NaPbInF6 [P4_2nm] was studied in hybrid DFT (HSE06), where its calculated minimum direct band gap equals 6.05 eV, its calculated band gap with SOC equals 5.64 eV and its calculated minimum direct band gap with spin-orbit coupling equals 5.65 eV. Ca2CuIrO6 [P-1] was studied in hybrid DFT (HSE06), where its calculated minimum direct band gap equals 1.83 eV.